{"compound": "HfO4V", "space_group": "Cm", "method": "PBEsol", "remark": "another spin order may be lower", "magnetic moment [μB/formula unit]": 1.00}
{"compound": "Hg(CN)2", "space_group": "I-42d", "method": "r²SCAN+rVV10", "magnetic moment [μB/formula unit]": 0.00}
{"compound": "Ga5Mn2Ti", "space_group": "I4/mmm", "method": "r2SCAN", "magnetic moment [μB/formula unit]": 5.90}
{"compound": "C4Nb4Ta", "space_group": "Cm", "method": "r2SCAN", "magnetic moment [μB/formula unit]": 0.00}
{"compound": "LuInF6", "space_group": "P21/m", "method": "r2SCAN", "magnetic moment [μB/formula unit]": 0.00}
{"compound": "NaFeO3", "space_group": "R-3", "method": "PBE", "magnetic moment [μB/formula unit]": 0.00}
{"compound": "F3Fe", "space_group": "Fd-3m", "method": "r²SCAN+U+rVV10", "magnetic moment [μB/formula unit]": 0.00}
{"compound": "Fe4MgO8Zn", "space_group": "R3m", "method": "PBE+U", "magnetic moment [μB/formula unit]": 10.00}
{"compound": "CaGe2O5", "space_group": "Pbam", "method": "r2SCAN", "magnetic moment [μB/formula unit]": 0.00}
{"compound": "NSc3", "space_group": "I4/mmm", "method": "r2SCAN", "remark": "the magnetic order is undecided", "magnetic moment [μB/formula unit]": 1.71}
{"compound": "NaSc7N7", "space_group": "P4/mmm", "method": "PBEsol", "remark": "the magnetic order is undecided", "magnetic moment [μB/formula unit]": 0.64}
{"compound": "Os4PbSb12", "space_group": "Im-3", "method": "r2SCAN", "magnetic moment [μB/formula unit]": 0.00}
{"compound": "Co3CuS4", "space_group": "I-42m", "method": "r²SCANh", "magnetic moment [μB/formula unit]": 2.0}
{"compound": "BaSrTiReO6", "space_group": "P4/nmm", "method": "r2SCAN", "magnetic moment [μB/formula unit]": 0.00}
{"compound": "MnRu2PtNi4", "space_group": "P4/mmm", "method": "mBEEF", "remark": "doubtful; another spin order may be lower", "magnetic moment [μB/formula unit]": 0.97}
{"compound": "Sc5Bi4Se", "space_group": "I4/mmm", "method": "r²SCAN+rVV10", "magnetic moment [μB/formula unit]": 0.00}
{"compound": "MnPd7Sb2Te2", "space_group": "I4/mmm", "method": "r2SCAN", "magnetic moment [μB/formula unit]": 4.36}
{"compound": "F6K2Sn", "space_group": "P-3m1", "method": "r2SCAN", "magnetic moment [μB/formula unit]": 0.00}
{"compound": "O15Ta2V4", "space_group": "P4/n", "method": "r2SCAN", "magnetic moment [μB/formula unit]": 0.00}
{"compound": "OOsSc3", "space_group": "Cmcm", "method": "r2SCAN", "magnetic moment [μB/formula unit]": 0.00}
{"compound": "BaS3U", "space_group": "Pnma", "method": "r²SCAN+rVV10", "remark": "the magnetic order is undecided", "magnetic moment [μB/formula unit]": 2.0}
{"compound": "CoAs2", "space_group": "Fm-3m", "method": "r2SCAN", "magnetic moment [μB/formula unit]": 0.34}
{"compound": "Fr2NaPuI6", "space_group": "Fm-3m", "method": "r²SCAN+rVV10", "magnetic moment [μB/formula unit]": 0.00}
{"compound": "InIr4TlU4", "space_group": "P4/m", "method": "LDA", "remark": "another spin order may be lower", "magnetic moment [μB/formula unit]": 1.61}